{"compound": "low-temperature covellite (CuS)", "method": "DFT (r2SCAN)", "partial DOS of Cu 3d states at EF per eV and Cu atom": 0.24, "partial DOS of S 3p states at EF per eV and S atom": 0.29}
{"compound": "CdGeNa2Se4", "space_group": "C2, #5", "method": "r2SCAN+rVV10", "electron effective mass mn* (density of states) [m₀]": 0.25, "300 K effective density of conduction-band states NC [cm⁻³]": 3.2e+18, "energy distance from the lowest conduction band to the next [eV]": 1.26, "hole effective mass [m₀]": 1.5, "effective hole mass for density of states calculations [m₀]": 1.7, "valence band effective density of states Nv at 300 K [cm⁻³]": 5.4e+19}
{"compound": "Cu2LaNi", "space_group": "R3m, #160", "method": "DFT (r2SCAN)", "electronic density of states at the Fermi level N(EF) [per eV per atom]": 0.50}
{"compound": "BeCdTe2", "space_group": "Pmc21, #26", "method": "r2SCAN+rVV10", "rms vibrational amplitude of Cd in the a direction at 298 K [Å]": 0.136, "rms displacement of Cd along the b axis at 298 K [Å]": 0.128, "rms displacement of Cd along c at 298 K [Å]": 0.125, "rms vibrational amplitude of Be in the a direction at 298 K [Å]": 0.124, "rms displacement of Be along the b axis at 298 K [Å]": 0.121, "rms displacement of Be along c at 298 K [Å]": 0.115}
{"compound": "Cs2RbTlF6", "space_group": "Fm-3m", "method": "DFT (r2SCAN)", "E_above_hull [meV per atom]": 7, "E_coh [eV atom⁻¹]": 3.60, "density ρ [g/cc]": 5.02, "ΔEf with SOC [eV atom⁻¹]": -2.644}
{"compound": "Cl6Rb2Rh", "space_group": "Fm-3m, #225", "method": "hybrid DFT (HSE06)", "theoretical minimum direct energy gap [eV]": 1.32}
{"compound": "Ga2Te3", "space_group": "Cc, #9", "method": "r2SCAN+rVV10 shifted to the HSE06 gap", "theoretical offset of the absorption onset above the band gap [eV]": 0.44, "direct absorption edge (α = 10 μm⁻¹) [eV]": 2.13, "direct contribution to the absorption coefficient at 589 nm [per μm]": 9.3, "ideal solar cell efficiency η (thickness L = 0.5 μm, direct absorption) [%]": 20.5}
{"compound": "CGaTa2", "space_group": "R3m, #160", "system": "Zn_Ga center, 25% Zn-doped", "method": "hybrid DFT (HSE06)", "D(E) averaged from about 0.4 eV below to about 0.4 eV above EF [states/eV per atom]": 0.237}
{"compound": "P2PtSi3", "space_group": "P1, #1", "system": "at T = 600 K", "method": "DFT (r2SCAN)", "upper cut-off frequency enclosing 50% of the integrated spectral thermal conductivity κ(ω) [cm-1]": 58, "upper cut-off frequency enclosing 90% of the integrated spectral thermal conductivity κ(ω) [cm-1]": 104}
{"compound": "B3Ir", "space_group": "P-6m2, #187", "method": "DFT (r2SCAN)", "L*": 68, "CIELAB a*": -2, "yellowness (b*)": 16, "C*ab": 17}
{"compound": "Mg2Al2S5", "space_group": "P-3m1", "system": "Al on S's site, site 2d at 1/3 2/3 0.39", "method": "r2SCAN+rVV10 with HSE06 band edges", "remark": "further charges may be stable", "(+1/−1) level relative to the valence band maximum [eV]": 1.82, "(+1/−1) level's depth below the conduction band minimum [eV]": 1.12, "(−1/−3) level relative to the valence band maximum [eV]": 2.44, "(−1/−3) level's depth below the conduction band minimum [eV]": 0.49}
{"compound": "InGaN2", "space_group": "P3m1", "system": "-1% uniaxial strain along [0001]", "method": "PET-OMAD-S (machine-learned potential)", "strain energy Es [meV per atom]": 1.085, "applied uniaxial stress (σ > 0 for tension) [GPa]": -2.544}